| crystal | symmetry | case | theory | remark | result |
|---|---|---|---|---|---|
| amorphous TeO2 | - | Ti on Te's site | DFT-HSE06 | this method failed its lab check; a learned potential made the glass | standard deviation of the (0/-1) trap level above EV among sites 0.17 eV; standard deviation of the (-1/-2) trap level above EV among sites 0.32 eV |
| C11H11ClFeSi | Cc | - | r2SCAN+rVV10 | - | distance to the convex hull 192 meV/atom; cohesive energy (E_coh) 4.91 eV per atom; density 1.70 g/cm3 |
| SmMn2Si2 | I4/mmm | - | DFT-r2SCAN | - | bulk modulus K 94 GPa |
| Ag2Cu2Zn | R-3m | - | r2SCAN+rVV10 | - | average volume per atom 14.2 Å³ per atom |
| C7H5FeNO5 | P2_1/c | - | DFT-HSE06 | - | calculated min. direct gap 1.54 eV |
| Rb2MnSiTe4 | I-42m | - | r2SCAN+rVV10 | - | main component Vzz of the EFG tensor at Rb 5.70 ×10²¹ V/m²; asymmetry parameter η of the Rb EFG tensor 0.32; Rb quadrupolar coupling constant CQ (absolute value) 18.4 MHz; highest NQR transition frequency for Rb 9.36 MHz; main component Vzz of the EFG tensor at Mn -2.29 ×10²¹ V/m²; asymmetry parameter η of the Mn EFG tensor 0.00 |
| Y5Pa2O12 | C2/m | - | DFT-HSE06 | - | largest magnitude of the magnetisation integrated over one Pa-centred atomic sphere 0.29 μ_B |
| TiVB2 | Pmc2_1 | 1 + 1 superlattice | DFT (LDA) | - | density of states within about 0.4 eV of the Fermi energy 0.439 states/eV per atom |